First-principles data

r2SCAN+rVV10 predicts that Al₃MgO (space group Pm3̄m) has a cell volume V (Z = 1) of 77.29 Å³ and a volume per atom of 15.46 Å³.

PBEsol gives V₂GaInO₈ (space group P2) a conventional cell volume of 124.0 Å³ and a number of formula units Z of 1.

HSE06 predicts that Li5TaS4Cl2 (space group Amm2) has a conventional cell volume (Z = 2) of 478.1 Å³.

HSE06 gives NbTa₄Te₄ (space group I4/m) a volume of the conventional unit cell of 384.3 Å³ and a number of formula units Z of 2.

r2SCAN predicts that ZnCd₂MgS₄ (space group Pmmm) has a unit-cell volume of 150.4 Å³ and a number of formula units Z of 1.

MACE-MPA-0 (machine-learned potential) predicts that Ag₂AuNi₅ (space group Fmm2) has a unit-cell volume of 433.9 Å³, a number of formula units Z of 4 and a volume per atom of 13.56 Å³.

PBE predicts that KCsF₂ (space group P4/mmm) has a unit-cell volume of 99.12 Å³, a number of formula units Z of 1 and a volume per atom of 24.78 Å³.

LDA predicts that AlB2-type scandium diboride has a volume of the conventional unit cell (Z = 1) of 28.65 Å³ and a volume per atom of 9.549 Å³.

r2SCAN+D3(BJ) predicts that tellurium tetrabromide (TeBr₄) (space group I4₁/amd) has a unit-cell volume (80 atoms) of 2745 Å³.

PBEsol predicts that Ca2BiSbO6 (space group R-3) has a conventional cell volume (hexagonal axes, 30 atoms) of 421.4 Å³.

MACE-MPA-0+D3(BJ) (machine-learned potential) gives In3AlO6 (space group Cm) a unit cell volume of 245.4 Å³, a number of atoms in the cell of 20 and a volume per atom of 12.27 Å³.

SevenNet-l3i5 (machine-learned potential) predicts that wurtzite cadmium(II) oxide has a cell volume V of 68.45 Å³ and a number of formula units Z of 2.

PBE predicts that Co3CuGa (space group P213) has a cell volume (20 atoms) of 237.6 Å³ and a volume per atom of 11.88 Å³.

PET-OMAD-S (machine-learned potential) predicts that Al₃Ga₄P₄As₃ (space group R3m) has a conventional cell volume (hexagonal axes) of 894.7 Å³ and a number of formula units Z of 3.

vdW-DF3-opt1 gives MoTiSi (space group Ima2) a unit cell volume (12 atoms) of 176.0 Å³.

PBEsol gives Ti2Pt3Zn2 (space group R-3m) a volume of the unit cell (hexagonal axes, Z = 3) of 332.3 Å³.

PET-MAD-S 1.6 (machine-learned potential) gives ZnPdZr₂ (space group Fm3̄m) a cell volume V of 295.5 Å³, a number of formula units Z of 4 and a volume per atom of 18.47 Å³.

r2SCAN+D3(BJ) gives C4I2F6Te (space group C2/c) a conventional cell volume (Z = 4) of 1095 Å³.

MACE-MPA-0 (machine-learned potential) gives tetragonal perovskite sodium tantalum oxide a unit cell volume (Z = 2) of 123.0 Å³.

SevenNet-0 (machine-learned potential) gives Ga₃PNSb (space group Cm) a cell volume of 490.4 Å³, a number of formula units Z of 4 and a volume per atom of 20.43 Å³.

PBE predicts that In₂SrSbP (space group P6₃mc) has a unit cell volume of 310.2 Å³ and a number of atoms in the cell of 10.

PBEsol predicts that Cu₃Co (space group Cmmm) has a cell volume (8 atoms) of 88.57 Å³ and a volume per atom of 11.07 Å³.

r2SCAN predicts that RaAlBO₃F₂ (space group P6₃/m) has a unit cell volume (Z = 2) of 204.6 Å³ and a volume per atom of 12.79 Å³.

r2SCAN+rVV10 predicts that CaTe (space group F-43m) has a cell volume of 349.6 Å³ and a number of atoms in the cell of 8.

r2SCAN predicts that Nb₂CIn MAX phase has a cell volume of 126.7 Å³ and a number of formula units Z of 2.

GFN1-xTB (tight binding) predicts that MoNbSe₄ (space group Amm2) (remark: doubtful: it relaxed to a cell whose proportions differ from the given one's by over 8%) has a unit cell volume of 225.3 Å³ and a number of formula units Z of 2.

SevenNet-0+D3(BJ) (machine-learned potential) gives Cd₂MgCl₆ (space group P3̄1m) a volume of the unit cell (9 atoms) of 222.3 Å³.

r2SCAN gives Mg4HgS2Se3 (space group R3m) a volume of the conventional unit cell (hexagonal axes) of 763.0 Å³, a number of formula units Z of 3 and a volume per atom of 25.43 Å³.

PBE+D3(BJ) gives AuAgBrI (space group P3m1) a volume of the unit cell of 341.3 Å³ and a number of atoms in the cell of 12.

r2SCAN+rVV10 gives Zn₂Sc₂O (space group Fd3̄m) a volume of the unit cell (40 atoms) of 742.4 Å³ and a volume per atom of 18.56 Å³.

r2SCAN gives Mg17IrAl11 (space group Cm) a volume of the unit cell (58 atoms) of 1116 Å³.

PBEsol gives NiSr₂O₄ (space group Fd3̄m) a unit cell volume (56 atoms) of 845.4 Å³.